Computed values

Within DFT-r2SCAN, CuRh9Ni2 (P4/mmm) is found to have a states at the Fermi level of 0.95 per eV per atom. InSc2Y (Immm) was studied in DFT-r2SCAN, where its states at the Fermi level equals 0.92 per eV per atom. molybdenum monophosphide (MoP) (Pnma) was studied in DFT-r2SCAN, where its states at the Fermi level equals 0.47 per eV per atom. SnIn4MgS8 (R3m) was studied in DFT-r2SCAN, where its states at the Fermi level equals 0.20 per eV per atom. AlZn2Mg (Cmcm) was studied in DFT-r2SCAN, where its states at the Fermi level equals 0.18 per eV per atom. InAu4Ag3 (I4/mmm) was studied in DFT-r2SCAN, where its states at the Fermi level equals 0.25 per eV per atom. La4AuGa12 (Im-3m) was studied in DFT-r2SCAN, where its states at the Fermi level equals 0.33 per eV per atom. Within DFT-r2SCAN, Ru2Y2Ge (C2/c) is found to have a states at the Fermi level of 0.21 per eV per atom.